DFT results

r2SCAN meta-GGA predicts that the Sn–Sr antisite pair in Rh<sub>4</sub>Sn<sub>13</sub>Sr<sub>3</sub> in Pm-3n (charge: 0) has an energy to exchange two nearby atoms of 1.00 eV.

r2SCAN+rVV10 predicts that Sb<sub>2</sub>ScZr in R-3m has a states at the Fermi level per eV per atom of its element (Sc 3d) of 0.51, a states at the Fermi level per eV per atom of its element (Zr 4d) of 1.31, a states at the Fermi level per eV per atom of its element (Sb 5s) of 0.007 and a states at the Fermi level per eV per atom of its element (Sb 5p) of 0.12.

r2SCAN meta-GGA gives AuTi<sub>4</sub>Zn<sub>3</sub> in Pmma a mean Bader charge (Ti) of 1.07 e, a mean Bader charge (Au) of -1.86 e and a mean Bader charge (Zn) of -0.81 e.

DFT (PBEsol) predicts that Hg<sub>4</sub>O<sub>8</sub>SrZn<sub>3</sub> in R-3m has an elastic constant C33 of 326.9 GPa, an elastic constant C44 of 3.33 GPa, a highest zone-centre vibration of the computed cell of 651.6 cm⁻¹, an energy of mixing from HgZnO2 and HgSrO2 in the R-3m structure of 57.00 meV/atom and a Poisson's ratio (Hill average) of 0.407.

r2SCAN meta-GGA predicts that Pt2CuSn in I4/mmm has an electrons per atom (filled shells, Sn 5p) of 2.8 and a band centre from the Fermi level (filled shells, Sn 5p) of -5.08 eV.

r2SCAN meta-GGA predicts that BaP<sub>3</sub>Pt<sub>2</sub> in P2<sub>1</sub>/c has a gap slope with pressure of 3.3 meV/GPa, a theoretical gap slope with log volume of -0.29 eV, a theoretical least direct gap slope with log volume of 0.19 eV and a hydrostatic bulk modulus of 89.1 GPa.

r2SCAN+rVV10 with dielectric-dependent hybrid r2SCAN band edges predicts that tetragonal silver gallium sulfide (110) covered by cubic silicon(110) (remark: this method missed its lab check) has a valence offset (film less substrate) of 1.30 eV and a conduction offset (film less substrate) of -0.24 eV.

r2SCAN+rVV10 predicts that AgCrTe<sub>2</sub> in R3m has a theoretical least direct gap of 0.83 eV and a theoretical band gap with spin-orbit coupling of 0.00 eV.